| Formula | Symmetry | Case | measured | Functional | Remark | Result |
|---|---|---|---|---|---|---|
| BaTaVO<sub>6</sub> | P3, no. 143 | - | - | r²SCAN | - | static ε<sub>r</sub> 18.9 |
| A-site-ordered perovskite YCu<sub>3</sub>Mn<sub>4</sub>O<sub>12</sub> | - | - | - | r2SCAN+U | - | V<sub>zz</sub>(Y) 0.00 ×10²¹ V/m²; V<sub>zz</sub>(Cu) -6.64 ×10²¹ V/m²; EFG asymmetry parameter η at the Cu site 0.29; abs(C<sub>Q</sub>) for Cu 35.3 MHz; highest zero-field quadrupole resonance frequency of the Cu nuclei 17.9 MHz; V<sub>zz</sub>(Mn) -1.23 ×10²¹ V/m² |
| Hf<sub>2</sub>TiNi<sub>4</sub>As<sub>4</sub> | Pm, no. 6 | - | - | r²SCAN | - | average QTAIM charge of Hf 1.69 e; average QTAIM charge of Ti 1.40 e; average QTAIM charge of Ni -0.20 e; average QTAIM charge of As -0.99 e |
| InSbS | C2/m, no. 12 | vacancy on the Sb sublattice (V<sub>Sb</sub>), at the allowed chemical potentials that minimize its formation energy | - | r2SCAN+rVV10 with HSE06 band edges | - | ΔH<sub>f</sub> (E<sub>F</sub> = E<sub>VBM</sub> + E<sub>g</sub>/2) 1.45 eV |
| NaFeTiS<sub>3</sub> | P2<sub>1</sub>/m, no. 11 | - | - | r²SCAN | - | density of states effective mass for electrons 1.6 m_0; N<sub>c</sub> at 300 K 5.2e+19 cm^-3; CB1–CB2 separation within the CBM spin channel 0.15 eV; effective hole mass 4.5 m_0; m<sub>dh</sub>* 6.2 m_0; effective density of states in the valence band at 300 K 3.9e+20 cm^-3 |
| P63/mmc SrIn2P2(0001) on P63/mmc MoTe2(0001) | - | - | - | r2SCAN+rVV10 with HSE06 band edges | - | valence-band offset (SrIn<sub>2</sub>P<sub>2</sub> minus MoTe<sub>2</sub>) 0.58 eV; conduction-band offset (SrIn<sub>2</sub>P<sub>2</sub> minus MoTe<sub>2</sub>) 0.37 eV |
| chalcopyrite AGS | I-42d, no. 122 | S self-interstitial (S<sub>i</sub>) | - | r2SCAN with HSE06 band edges | - | number of unpaired electrons (q = +1) 1; number of unpaired electrons (q = 0) 0.00 |
| MgGeO<sub>3</sub>(11-1)/TeO<sub>2</sub>(110) | - | - | - | r2SCAN+rVV10 | - | work of separation 1.27 J m⁻²; shortest interatomic distance across the interface 1.83 Å; interfacial dipole 1.53 eV |
| C8H16CaO9P2 | C2/c | - | - | r2SCAN+rVV10 | - | 1s-projected electron count per H site in the occupied bands 0.5; barycentre of the filled part of the H 1s band referenced to the valence band edge E<sub>v</sub> -6.03 eV; 2p-projected electron count per C site in the occupied bands 3.0; barycentre of the filled part of the C 2p band referenced to the valence band edge E<sub>v</sub> -4.31 eV; 3p-projected electron count per P site in the occupied bands 1.3; barycentre of the filled part of the P 3p band referenced to the valence band edge E<sub>v</sub> -5.75 eV |
| SrPdGaGe<sub>2</sub> | I-4m2, no. 119 | - | - | r²SCAN | - | average interband ε₂ between 800 and 2500 nm 28 |
| LaMn<sub>2</sub>SiN | Cmcm, no. 63 | at a temperature of 300 K | - | r²SCAN | - | lattice contribution to the thermal conductivity along a within one grain of size 100 nm 6.6 W m⁻¹ K⁻¹; κ<sub>L</sub> along b in a single 100 nm grain 4.6 W m⁻¹ K⁻¹; lattice thermal conductivity along the c axis within a single 100 nm grain 6.4 W m⁻¹ K⁻¹ |
| TaIrAu | Imm2, no. 44 | - | - | r²SCAN | - | λ at the reflectance dip 660 nm; reflectivity at the dip 47 % |
| PbS(100)/MgTa<sub>2</sub>O<sub>6</sub>(100) | - | - | - | r2SCAN+rVV10 | - | work of separation 0.44 J m⁻²; shortest interatomic distance across the interface 2.38 Å; interfacial dipole -1.40 eV |
| BaAl(BO3)F2 | P-62c | F vacancy | - | r2SCAN with HSE06 band edges | further charges may be stable | charge-state transition level (+/0) referenced to the VBM 6.05 eV; charge-state transition level (+/0) under the CBM 2.25 eV; charge-state transition level (0/-) referenced to the VBM 6.47 eV; charge-state transition level (0/-) under the CBM 1.83 eV |
| B-V2O5 | C2/c | temperature: 300 | V2O5 (Pmmn): thermal conductivity 4.4 W/(m K) (298 K) | Boltzmann equation in r2SCAN+rVV10 | - | r2SCAN BTE lattice thermal conductivity at 300 K, averaged over x, y and z 7.82 W m⁻¹ K⁻¹; worst-direction phonon thermal conductivity k<sub>ph</sub> at 300 K (Boltzmann transport, r2SCAN) 5.85 W m⁻¹ K⁻¹; r2SCAN Boltzmann-transport lattice thermal conductivity anisotropy (highest/lowest direction) at 300 K 1.75; average relative linewidth ⟨Γ/ω⟩ at 300 K from the r2SCAN phonon Boltzmann equation 2.10 %; coherence fraction κ<sub>C</sub>/(κ<sub>P</sub> + κ<sub>C</sub>) at 300 K from r2SCAN BTE calculations 9.00 % |
| Pt<sub>4</sub>InSn<sub>7</sub> | P-43m, no. 215 | - | - | PET-OMAD-S (machine-learned potential) | - | bulk modulus 95 GPa |
| HfV<sub>3</sub>C<sub>4</sub> | Pm-3m, no. 221 | - | - | LDA | - | volume 9.5 Å³/atom |
| La<sub>4</sub>N<sub>2</sub>S<sub>3</sub> | C2/m, no. 12 | at a temperature of 300 K | - | r2SCAN+rVV10 | - | 50% quantile of the κ<sub>L</sub>-weighted phonon frequency distribution 54 1/cm; 90% quantile of the κ<sub>L</sub>-weighted phonon frequency distribution 111 1/cm |
| TmPtGa | Pnma, no. 62 | - | - | r²SCAN | - | V<sub>zz</sub>(Ga) 8.59 ×10²¹ V/m²; EFG asymmetry parameter η at the Ga site 0.16; abs(C<sub>Q</sub>) for Ga 35.5 MHz; highest zero-field quadrupole resonance frequency of the Ga nuclei 17.8 MHz |
| NaMgRhF<sub>6</sub> | P-31c, no. 163 | - | - | r²SCAN | - | nearest-neighbour Rh–F distance 1.99 Å; nearest-neighbour Mg–F distance 2.00 Å; nearest-neighbour Na–F distance 2.30 Å |
| InGa<sub>7</sub>Te<sub>3</sub>Se<sub>5</sub> | P3m1, no. 156 | biaxially strained by -1.5% in the (0001) plane | - | r2SCAN+D3(BJ) | - | elastic strain energy 4.421 meV per atom; ⟨σ<sub>∥</sub>⟩ (tension positive) -1.699 GPa |
| BaPt<sub>4</sub>Al<sub>6</sub> | P-6m2, no. 187 | - | - | r²SCAN | - | 5p-projected electron count per Ba site in the occupied bands 5.9; band center ε_5p − E<sub>F</sub> of occupied Ba states -12.95 eV; 5d-projected electron count per Pt site in the occupied bands 9.1; band center ε_5d − E<sub>F</sub> of occupied Pt states -3.95 eV; 3p-projected electron count per Al site in the occupied bands 2.2; band center ε_3p − E<sub>F</sub> of occupied Al states -3.89 eV |
| Th<sub>3</sub>P<sub>4</sub> (thorium(IV) phosphide) | I-43d, no. 220 | electrons in the conduction band | - | HSE06 + spin-orbit coupling | - | peak relaxation-time-normalized power factor at 300 K 4.2 ×10¹⁰ W/(m K² s); peak relaxation-time-normalized power factor at 600 K 11 ×10¹⁰ W/(m K² s); peak relaxation-time-normalized power factor at 900 K 24 ×10¹⁰ W/(m K² s) |
| InAl<sub>2</sub>CrS<sub>6</sub> | C2/c, no. 15 | - | - | r²SCAN | - | nearest-neighbour Al–S distance 2.23 Å; nearest-neighbour Cr–S distance 2.42 Å; nearest-neighbour In–S distance 2.57 Å |